Calculated properties

r²SCAN+rVV10 predicts that C12H8FeMoN2O4 (space group P21/m, monoclinic) has a heat capacity at constant volume (50 K) of 59 J/(mol K), a heat capacity at constant volume (100 K) of 123 J/(mol K), a heat capacity at constant volume (200 K) of 218 J/(mol K), a heat capacity at constant volume (298 K) of 297 J/(mol K), a heat capacity at constant volume (600 K) of 470 J/(mol K) and a heat capacity at constant volume (1000 K) of 574 J/(mol K).

r²SCAN+rVV10 predicts that 2H-niobium diselenide (NbSe2) (space group P63/mmc, hexagonal) has a heat capacity at constant volume (50 K) of 18.3 J/(mol K), a heat capacity at constant volume (100 K) of 45.0 J/(mol K), a heat capacity at constant volume (200 K) of 64.8 J/(mol K), a heat capacity at constant volume (298 K) of 69.9 J/(mol K), a heat capacity at constant volume (600 K) of 73.5 J/(mol K) and a heat capacity at constant volume (1000 K) of 74.4 J/(mol K). Experimentally, it has a heat capacity of 73.52 J/(mol K) (298.15 K).

r²SCAN+rVV10 predicts that Be1 Cd1 Te2 (space group Pna21, orthorhombic) has a heat capacity at constant volume (50 K) of 38.8 J/(mol K), a heat capacity at constant volume (100 K) of 63.2 J/(mol K), a heat capacity at constant volume (200 K) of 82.8 J/(mol K), a heat capacity at constant volume (298 K) of 90.8 J/(mol K), a heat capacity at constant volume (600 K) of 97.2 J/(mol K) and a heat capacity at constant volume (1000 K) of 98.8 J/(mol K).

r2SCAN meta-GGA gives lead arsenite (PbAs2O4) (space group P21/c, monoclinic) a heat capacity at constant volume (50 K) of 41.3 J/(mol K), a heat capacity at constant volume (100 K) of 74.9 J/(mol K), a heat capacity at constant volume (200 K) of 116.2 J/(mol K), a heat capacity at constant volume (298 K) of 138.6 J/(mol K), a heat capacity at constant volume (600 K) of 163.1 J/(mol K) and a heat capacity at constant volume (1000 K) of 170.1 J/(mol K).

r²SCAN+U gives Mg1 Mn1 O6 Si2 (space group C2/c, monoclinic) a heat capacity at constant volume (50 K) of 18 J/(mol K), a heat capacity at constant volume (100 K) of 60 J/(mol K), a heat capacity at constant volume (200 K) of 127 J/(mol K), a heat capacity at constant volume (298 K) of 166 J/(mol K), a heat capacity at constant volume (600 K) of 218 J/(mol K) and a heat capacity at constant volume (1000 K) of 237 J/(mol K).

r2SCAN meta-GGA gives Al1 Co2 Fe1 (space group Fm-3m, cubic) a heat capacity at constant volume (50 K) of 8.0 J/(mol K), a heat capacity at constant volume (100 K) of 38.8 J/(mol K), a heat capacity at constant volume (200 K) of 75.2 J/(mol K), a heat capacity at constant volume (298 K) of 87.2 J/(mol K), a heat capacity at constant volume (600 K) of 96.4 J/(mol K) and a heat capacity at constant volume (1000 K) of 98.4 J/(mol K).

r²SCAN+rVV10 gives Cl1 Er1 H2 O2 (space group P21/m, monoclinic) a heat capacity at constant volume (50 K) of 18.0 J/(mol K), a heat capacity at constant volume (100 K) of 43.8 J/(mol K), a heat capacity at constant volume (200 K) of 78.6 J/(mol K), a heat capacity at constant volume (298 K) of 98.4 J/(mol K), a heat capacity at constant volume (600 K) of 121.8 J/(mol K) and a heat capacity at constant volume (1000 K) of 130.8 J/(mol K).

r²SCAN+rVV10 gives As1 Sb1 Se3 (space group Pnma, orthorhombic) a heat capacity at constant volume (50 K) of 55.5 J/(mol K), a heat capacity at constant volume (100 K) of 95.5 J/(mol K), a heat capacity at constant volume (200 K) of 116.0 J/(mol K), a heat capacity at constant volume (298 K) of 120.5 J/(mol K), a heat capacity at constant volume (600 K) of 123.5 J/(mol K) and a heat capacity at constant volume (1000 K) of 124.5 J/(mol K).